DFT results

crystal & space group & case & theory & remark & result \\
\hline
La$_{4}$SbSe$_{2}$Sn & P2/m & - & r2SCAN & doubtful & average DOS within approximately ±0.4 eV of the Fermi level 0.324 states/eV per atom \\
Hf3TaS5Te3 & P3m1 & - & HSE06 & - & average DOS within approximately ±0.4 eV of the Fermi level 0.258 states/eV per atom \\
Ba$_{2}$Nb$_{5}$O$_{9}$ & P4/mmm & (100)-plane biaxial strain: +0.75% & PBEsol & - & average DOS within approximately ±0.4 eV of the Fermi level 0.214 states/eV per atom; E$_{strain}$ 1.918 meV per atom; average in-plane stress (tensile positive) 3.125 GPa \\
body-centered cubic Ta & - & - & rMS-RPBEl & - & average DOS within approximately ±0.4 eV of the Fermi level 1.322 states/eV per atom \\
delta-H$_{2}$Y & - & - & optB88-vdW & - & average DOS within approximately ±0.4 eV of the Fermi level 0.226 states/eV per atom \\
AgCu$_{2}$Mg$_{3}$ & P4/mmm & - & HSE06 & - & average DOS within approximately ±0.4 eV of the Fermi level 0.257 states/eV per atom \\
Co$_{6}$HfSi$_{6}$Zr$_{2}$ & Fmmm & - & r2SCAN & - & average DOS within approximately ±0.4 eV of the Fermi level 0.489 states/eV per atom \\
Ba$_{2}$CuO$_{3}$ & Immm & substitutional S impurity at the O site (next to 2 Cu), substitution level 1/15 & PBEsol & - & average DOS within approximately ±0.4 eV of the Fermi level 0.129 states/eV per atom \\